Computed values

PbCuHf (No. 62) | DFT (PBEsol) | conventional cell volume: 227.4 Å³ | number of atoms in the cell: 12
Cd12Ge17B8O58 (No. 81) | DFT (PBEsol) | conventional cell volume (95 atoms): 1054 Å³
Al4BN5 (R3m) | SevenNet-0 (machine-learned potential) | conventional cell volume (hexagonal axes): 292.7 Å³ | number of atoms in the cell: 30
CuAu2Ta (No. 99) | DFT (r2SCAN) | conventional cell volume (4 atoms): 64.21 Å³
ScAgS2 (P-421m) | PET-MAD-S 1.6 (machine-learned potential) | conventional cell volume: 155.0 Å³ | number of formula units Z: 2
Co2KRbBr8 (No. 1) | r2SCAN+U+rVV10 | conventional cell volume: 400.6 Å³ | number of formula units Z: 1
Zn2Pd2AgAu2 (No. 12) | TM | conventional cell volume (14 atoms): 213.8 Å³
NiLa2SiO6 (No. 123) | DFT (PBEsol) (remark: not the ground state) | conventional cell volume: 107.6 Å³ | number of atoms in the cell: 10
fluorite-type platinum dialuminide | DFT (r2SCAN) | conventional cell volume (12 atoms): 206.1 Å³
Al2In2Cu4S6TeSe (No. 1) | DFT (r2SCAN) | conventional cell volume (16 atoms): 338.1 Å³ | volume per atom: 21.13 Å³
NbPtTe5 (Cmcm) | r2SCAN+rVV10 | conventional cell volume: 787.4 Å³ | number of formula units Z: 4
zinc fluosilicate (No. 148) | DFT (r2SCAN) | conventional cell volume (hexagonal axes): 265.0 Å³ | number of atoms in the cell: 24 | volume per atom: 11.04 Å³